First-principles data

Task: estimate the r2SCAN result for SnIn$_{3}$Cu$_{4}$ (#25).
Answer: average Bader volume of Cu 15.0 Å3, average Bader volume of In 19.9 Å3 and average Bader volume of Sn 21.6 Å3

Q: What does r2SCAN+rVV10 give for AcSeCl (#62)?
A: The average net Bader charge per Ac atom is 2.12 e, the average net Bader charge per Se atom is -1.31 e and the average net Bader charge per Cl atom is -0.80 e.